With HSE06+D3, we obtain for KOH·H2O (#4) a unit cell volume of 121.9 Å³ and a number of atoms in the cell of 12.

Calculations on K4PaPu3S8 (#166) with r²SCAN+rVV10 yield a volume of the conventional unit cell (hexagonal axes) of 1289 Å³ and a number of formula units Z of 3.

With GFN1-xTB (tight binding), we obtain for SnSi3 (P-4m2) a cell volume (4 atoms) of 96.45 Å³.

With r²SCAN+rVV10, we obtain for SbC2N2F5 (Cmcm) a unit cell volume (Z = 4) of 631.6 Å³.

With DFT-PBEsol, we obtain for InSbF6 (#148) a conventional cell volume (hexagonal axes) of 384.1 Å³ and a number of atoms in the cell of 24.

Calculations on Ti3Pd5 (#123) with BEEF-vdW yield a unit cell volume of 127.3 Å³ and a number of formula units Z of 1.

Calculations on In2TeSe (#160) with r²SCAN+D3(BJ) yield a volume of the conventional unit cell (hexagonal axes, 12 atoms) of 391.2 Å³ and a volume per atom of 32.60 Å³.

With DFT-r2SCAN, we obtain for In3Al2Sb5 (#44) a unit cell volume of 654.6 Å³, a number of formula units Z of 2 and a volume per atom of 32.73 Å³.

With PET-OMAD-S (machine-learned potential), we obtain for RbLiCaSe2 (#119) a cell volume V of 298.3 Å³, a number of formula units Z of 2 and a volume per atom of 29.83 Å³.

Calculations on Mn2CuCdSb2 (R3m) with PET-OMat-S (machine-learned potential) yield a unit cell volume (hexagonal axes) of 397.3 Å³ and a number of formula units Z of 3.

Calculations on Ba2CaLaSi2 (#115) with DFT-PBE yield a volume of the unit cell (6 atoms) of 207.8 Å³.

Calculations on Ba2SbVO6 (#6) with DFT-PBE yield a unit cell volume (10 atoms) of 186.7 Å³.

Calculations on Ga2AlAs3 (#119) with r²SCAN+rVV10 yield a volume of the conventional unit cell (Z = 2) of 271.0 Å³.

Calculations on LiScSi (F-43m) with DFT-r2SCAN yield a volume of the conventional unit cell of 246.7 Å³ and a number of atoms in the cell of 12.

With r²SCAN+rVV10, we obtain for Hf2ZrSnTe6S2 (#10) a volume of the unit cell of 361.1 Å³, a number of atoms in the cell of 12 and a volume per atom of 30.09 Å³.

Calculations on elemental bismuth-II with DFT-r2SCAN yield a unit cell volume (4 atoms) of 135.1 Å³.

Calculations on hcp yttrium with DFT (LDA) yield a volume of the conventional unit cell (2 atoms) of 59.79 Å³.

With PET-OMat-S (machine-learned potential), we obtain for Sn2Cd3Se2Te3 (#160) a unit cell volume (hexagonal axes) of 848.8 Å³, a number of atoms in the cell of 30 and a volume per atom of 28.29 Å³.

Calculations on Ba4SrAu2O8 (#139) with DFT-PBEsol yield a volume of the unit cell of 502.4 Å³ and a number of atoms in the cell of 30.

Calculations on Sc4Ta2BC3 (#1) with DFT-PBEsol yield a unit cell volume (10 atoms) of 146.0 Å³ and a volume per atom of 14.60 Å³.

Calculations on Pb2(BO3)I (#150) with r²SCAN+rVV10 yield a unit cell volume (7 atoms) of 155.5 Å³.

Calculations on Zn4SSe2Te (Pm) with PET-MAD-S 1.6 (machine-learned potential) yield a unit cell volume of 186.7 Å³ and a number of formula units Z of 1.

Calculations on Ra5N3 (#12) with r²SCAN+rVV10 yield a unit cell volume (16 atoms) of 531.8 Å³.

Calculations on ScCuSe2 (R-3m) with N12 yield a conventional cell volume (hexagonal axes) of 291.0 Å³ and a number of formula units Z of 3.

With GFN1-xTB (tight binding), we obtain for GaAl2P3 (#119) a volume of the unit cell (12 atoms) of 261.1 Å³.

With DFT-r2SCAN, we obtain for SiGe (C2) a cell volume V (20 atoms) of 427.1 Å³.

Calculations on LuInW2O8 (P-3m1) with DFT-HSE06 yield a cell volume V of 237.2 Å³, a number of atoms in the cell of 12 and a volume per atom of 19.76 Å³.

With DFT-r2SCAN, we obtain for SrPb3 (Pm-3m) a volume of the conventional unit cell of 126.1 Å³ and a number of formula units Z of 1.

With r²SCAN+rVV10, we obtain for MgAl2Se4 (Pm) a conventional cell volume of 176.3 Å³ and a number of atoms in the cell of 7.

Calculations on RbYMnTe3 (Cmcm) with r²SCAN+rVV10 yield a volume of the unit cell (24 atoms) of 822.5 Å³.

With DFT-r2SCAN, we obtain for Hf8MnPd3 (#123) a conventional cell volume (Z = 1) of 233.3 Å³ and a volume per atom of 19.44 Å³.

Calculations on CsTaTeO6 (P312) with DFT-r2SCAN yield a unit cell volume of 164.9 Å³ and a number of formula units Z of 1.